NbInTe3 (Pnma); r²SCAN+rVV10; formation energy from the elements -0.35 eV/atom
RhW4V5 (P4/mmm); DFT-r2SCAN; wavelength of the dip in R(λ) 520 nm; dip reflectance 53 %
NbGa2LiO6 (C2/c); DFT-HSE06; calculated minimum vertical gap between the valence and conduction bands 4.93 eV; calculated band gap with SOC 4.93 eV
ScCu2O4 (C2/c); r²SCAN+U; net magnetic moment μ 0.00 μB/atom
AuCr4Ca (P2_1/m); DFT-PBE; formation energy from the elements 0.56 eV/atom
CaYCuSeS2 (Cmcm); r²SCAN + SOC; a-axis electrical conductivity per relaxation time σ/τ of the undoped material at 900 K 0.0024 ×10¹⁸ per Ω m s; intrinsic σ/τ along b at 900 K 0.00041 ×10¹⁸ per Ω m s; undoped electrical conductivity over relaxation time along the c axis at 900 K 0.0010 ×10¹⁸ per Ω m s
CaC2O4 (Pmna), substitutional Cl on the O site (Cl_O), site 4h at 0 0.47 0.18; r²SCAN with HSE06 band edges; unpaired electron number in the q = +1 state 0.00; unpaired electron number in the q = 0 state 1
orthorhombic YF3(010) on a rutile IrO2(100) substrate; r²SCAN+rVV10 (remark: an idealized interface; this method failed its lab check); inverse areal capacitance of the interface with ions held fixed 1.6 m²/F; clamped-ion equivalent oxide thickness change ΔEOT 0.6 Å